## K2ZnSiSe4 (#70)
r2SCAN+rVV10 results
field gradient Vzz (K): -1.28 ×10²¹ V/m²
field gradient's asymmetry (K): 0.37
quadrupole coupling size (K): 1.87 MHz
highest NQR line (K): 0.957 MHz
field gradient Vzz (Zn): -0.97 ×10²¹ V/m²
field gradient's asymmetry (Zn): 0.45

## Na2AuSb (#63)
r2SCAN+rVV10 results
field gradient Vzz (Na): -0.49 ×10²¹ V/m²
field gradient's asymmetry (Na): 0.09
quadrupole coupling size (Na): 1.24 MHz
highest NQR line (Na): 0.620 MHz
field gradient Vzz (Sb): -14.1 ×10²¹ V/m²
field gradient's asymmetry (Sb): 0.27

## CaLa3P4 (Pm-3m)
r2SCAN+rVV10 results
field gradient Vzz (Ca): 0.00 ×10²¹ V/m²
field gradient Vzz (La): -1.86 ×10²¹ V/m²
field gradient's asymmetry (La): 0.00
quadrupole coupling size (La): 9.26 MHz
highest NQR line (La): 1.99 MHz

## Sc4ZrN5 (#71)
DFT (r2SCAN) results
field gradient Vzz (Zr): -0.57 ×10²¹ V/m²
field gradient's asymmetry (Zr): 0.20
quadrupole coupling size (Zr): 2.42 MHz
highest NQR line (Zr): 0.720 MHz

## C4H5N2O3P (#14)
r2SCAN+rVV10 results
field gradient Vzz (P): -2.69 ×10²¹ V/m²
field gradient's asymmetry (P): 0.81

## SrPt2 (Fd-3m)
DFT (r2SCAN) results
field gradient Vzz (Sr): 0.00 ×10²¹ V/m²

## Li(NH3)B3H8 (#9)
r2SCAN+rVV10 results
field gradient Vzz (Li): -0.191 ×10²¹ V/m²
field gradient's asymmetry (Li): 0.51
quadrupole coupling size (Li): 0.184 MHz
highest NQR line (Li): 0.096 MHz
field gradient Vzz (N): -7.38 ×10²¹ V/m²
field gradient's asymmetry (N): 0.06

## Sr2Ni3ZnGe4 (P-4m2)
DFT (r2SCAN) results
field gradient Vzz (Sr): 2.34 ×10²¹ V/m²
field gradient's asymmetry (Sr): 0.62
quadrupole coupling size (Sr): 17.2 MHz
highest NQR line (Sr): 2.78 MHz
field gradient Vzz (Zn): -0.31 ×10²¹ V/m²
field gradient's asymmetry (Zn): 0.00

## ScSBr (#59)
r2SCAN+rVV10 results
field gradient Vzz (Sc): 0.45 ×10²¹ V/m²
field gradient's asymmetry (Sc): 0.69
quadrupole coupling size (Sc): 2.40 MHz
highest NQR line (Sc): 0.488 MHz
field gradient Vzz (S): 1.24 ×10²¹ V/m²
field gradient's asymmetry (S): 0.59

## TiRh8Sn2 (#71)
DFT (r2SCAN) results
field gradient Vzz (Ti): -0.79 ×10²¹ V/m²
field gradient's asymmetry (Ti): 0.73
quadrupole coupling size (Ti): 4.73 MHz
highest NQR line (Ti): 0.956 MHz
field gradient Vzz (Sn): -10.8 ×10²¹ V/m²
field gradient's asymmetry (Sn): 0.09

## YNi2Ga2 (#139)
DFT (r2SCAN) results
field gradient Vzz (Y): -1.51 ×10²¹ V/m²
field gradient's asymmetry (Y): 0.00
field gradient Vzz (Ni): -3.07 ×10²¹ V/m²
field gradient's asymmetry (Ni): 0.00
quadrupole coupling size (Ni): 12.0 MHz
highest NQR line (Ni): 6.01 MHz

## Ca2(SO4)(OH)2 (C2/c)
DFT (r2SCAN) results
field gradient Vzz (Ca): -3.88 ×10²¹ V/m²
field gradient's asymmetry (Ca): 0.41
quadrupole coupling size (Ca): 3.83 MHz
highest NQR line (Ca): 0.806 MHz
field gradient Vzz (H): 4.27 ×10²¹ V/m²
field gradient's asymmetry (H): 0.02

## Ca8PdZn2 (C2/m)
DFT (r2SCAN) results
field gradient Vzz (Pd): 0.51 ×10²¹ V/m²
field gradient's asymmetry (Pd): 0.97
quadrupole coupling size (Pd): 8.13 MHz
highest NQR line (Pd): 2.16 MHz
field gradient Vzz (Zn): -2.59 ×10²¹ V/m²
field gradient's asymmetry (Zn): 0.50

## MgNi4Si6 (I-42m)
DFT (r2SCAN) results
field gradient Vzz (Mg): 0.60 ×10²¹ V/m²
field gradient's asymmetry (Mg): 0.00
quadrupole coupling size (Mg): 2.89 MHz
highest NQR line (Mg): 0.868 MHz
field gradient Vzz (Ni): -2.12 ×10²¹ V/m²
field gradient's asymmetry (Ni): 0.57

## Mg2MnPd9 (#123)
DFT (r2SCAN) results
field gradient Vzz (Mg): 0.02 ×10²¹ V/m²
field gradient Vzz (Mn): -0.26 ×10²¹ V/m²
field gradient's asymmetry (Mn): 0.00
quadrupole coupling size (Mn): 2.07 MHz
highest NQR line (Mn): 0.622 MHz

## Ti6TaIr5 (Cmmm)
DFT (r2SCAN) results
field gradient Vzz (Ta): 9.93 ×10²¹ V/m²
field gradient's asymmetry (Ta): 0.32
quadrupole coupling size (Ta): 761 MHz
highest NQR line (Ta): 161 MHz